First-principles data

Crystal	Symmetry	Functional	Result
Y3CoZn2	P4/mmm	PBEsol+DMFT	coefficient of the T-linear term in the electronic heat capacity 23.454 mJ/(mol K²)
MgCd$_{2}$Te$_{3}$	Cc	r²SCAN+rVV10	S$_{vib}$ at 50 K 56.4 J/(mol K); S$_{vib}$ at 100 K 121.2 J/(mol K); S$_{vib}$ at 200 K 209.4 J/(mol K); S$_{vib}$ at 298 K 266.4 J/(mol K); S$_{vib}$ at 600 K 368.4 J/(mol K); S$_{vib}$ at 1000 K 444.6 J/(mol K)
Ta3Ru	Cmcm	PBEsol+DMFT	coefficient of the T-linear term in the electronic heat capacity 4.136 mJ/(mol K²)
TaW$_{2}$Mo$_{3}$	P4/mmm	r²SCAN	convex hull distance ΔE$_{hull}$ 1 meV/atom; E$_{coh}$ per atom 6.90 eV per atom; density of states at the Fermi energy 0.44 per eV per atom; unrenormalized Sommerfeld coefficient γ$_{0}$ 6.30 mJ/(mol K²); D$_{calc}$ 14.42 g/cm3; ΔH$_{f}$ (incl. SOC) -0.095 eV per atom